Calculated properties

1. LaRh3Sb2 in Pnma: DFT (r2SCAN) density 9.35 g/cm³, energy above competing phases 92 meV/atom, cohesive energy 4.95 eV/atom, states at Fermi level 0.54 per eV per atom
2. intermetallic Fe5Ir in Cmmm: DFT (r2SCAN) density 10.59 g/cm³, energy above competing phases 2 meV/atom, cohesive energy 5.19 eV/atom, states at Fermi level 0.48 per eV per atom
3. LiBaH3 (lithium barium hydride) in Pm-3m: DFT (r2SCAN) density 3.82 g/cm³, cohesive energy 2.75 eV/atom; vs lab value: density 3.756 g/cm³ (perovskite, X-ray powder diffraction)
4. Sn2IrO6 (tin iridium oxide) in Pmn21: r²SCAN+rVV10 density 8.44 g/cm³, energy above competing phases 10 meV/atom, cohesive energy 5.13 eV/atom, states at Fermi level 0.16 per eV per atom
5. amorphous Sb29Ge14Te57: r²SCAN+rVV10 (remark: a learned potential made the glass) density 5.726 g/cm³, Young's modulus 22.231 GPa, mean coordination 2.700, mean bond length 2.842 Å, formation energy 0.018 eV/atom
6. Pt2Se3 (platinum selenide) in C2/m: DFT (r2SCAN) density 9.69 g/cm³, energy above competing phases 144 meV/atom, cohesive energy 4.08 eV/atom, states at Fermi level 0.25 per eV per atom
7. WMo2S4Se2 in P3m1: r²SCAN+D3(BJ) density 6.336 g/cm³, mean distance to the nearest neighbour 2.445 Å, lattice constant a 3.212 Å, lattice constant c 19.42 Å, mean distance from the Mo site to its 6 nearest neighbours 2.411 Å
8. Zn6Mn5Ge3N14 in P3: DFT (r2SCAN) density 5.66 g/cm³, energy above competing phases 90 meV/atom, cohesive energy 3.97 eV/atom, states at Fermi level 0.26 per eV per atom
9. SiC in Pnnm: DFT (r2SCAN) density 3.18 g/cm³, energy above competing phases 41 meV/atom, cohesive energy 6.40 eV/atom; vs lab value: SiC (phase not stated): cohesive energy 1190 kJ/mol, or 6.167 eV per atom; SiC (α, P63mc): density 3.17 g/cm³ (ceramic, sintered with B and Al additions, about 99% dense)
10. LuIrAl4GeSi in R3m: DFT (r2SCAN) density 6.41 g/cm³, cohesive energy 4.91 eV/atom, states at Fermi level 0.26 per eV per atom
11. amorphous Si57Al18B18P7 oxide: r²SCAN+rVV10 (remark: a learned potential made the glass) density 2.204 g/cm³, Young's modulus 56.508 GPa, mean coordination of the cations 3.824, mean bond length 1.601 Å, formation energy -2.869 eV/atom
12. Sr2DyMoO6 (strontium dysprosium molybdenum oxide) in P21/c: r²SCAN+rVV10 density 6.40 g/cm³, energy above competing phases 6 meV/atom
13. Sc2InO (scandium indium oxide) in Cmcm: r²SCAN+rVV10 density 5.29 g/cm³, energy above competing phases 29 meV/atom, cohesive energy 5.40 eV/atom, states at Fermi level 0.41 per eV per atom
14. intermetallic MgTiIn2 in P4/mmm: DFT (r2SCAN) (remark: elastically unstable) density 6.04 g/cm³
15. intermetallic CuAu2Zn in Fm-3m: DFT (r2SCAN) density 14.46 g/cm³, energy above competing phases -7 meV/atom, cohesive energy 3.21 eV/atom, states at Fermi level 0.26 per eV per atom
16. HfZrN in P3m1, no spin: DFT (r2SCAN) density 9.84 g/cm³, cohesive energy 6.96 eV/atom, states at Fermi level 0.855 per eV per atom
17. La4CuP4O in C2/m: r²SCAN+rVV10 density 5.42 g/cm³, energy above competing phases 103 meV/atom, cohesive energy 5.61 eV/atom, states at Fermi level 0.19 per eV per atom
18. BeZn3S4 (beryllium zinc sulfide) in P-4m2: DFT (r2SCAN) density 3.799 g/cm³, mean distance to the nearest neighbour 2.261 Å, lattice constant a 3.706 Å, lattice constant c 10.61 Å, mean distance from the Be site to its 4 nearest neighbours 2.168 Å
19. GdZnGaGe2 (gadolinium zinc gallium germanide) in P3m1: DFT (r2SCAN) density 6.98 g/cm³, energy above competing phases 13 meV/atom, cohesive energy 3.67 eV/atom, states at Fermi level 0.12 per eV per atom
20. intermetallic Ba3Ag4Cd4 in Immm: DFT (r2SCAN) density 6.61 g/cm³, energy above competing phases 19 meV/atom, cohesive energy 2.28 eV/atom, states at Fermi level 0.66 per eV per atom
21. Ca2GeSiN4 in I-4: r²SCAN+rVV10 density 3.96 g/cm³, energy above competing phases 13 meV/atom, cohesive energy 5.24 eV/atom
22. intermetallic HfVOs in Imma: DFT (r2SCAN) density 14.35 g/cm³, energy above competing phases 31 meV/atom, cohesive energy 6.92 eV/atom, states at Fermi level 0.82 per eV per atom
23. MgHfAs2 (magnesium hafnium arsenide) in R-3m: DFT (PBEsol) density 7.30 g/cm³, energy above competing phases 41 meV/atom, states at Fermi level 0.20 per eV per atom
24. CaZrTa2O2N4 in P1: DFT (r2SCAN) density 7.82 g/cm³, energy above competing phases 63 meV/atom, cohesive energy 6.91 eV/atom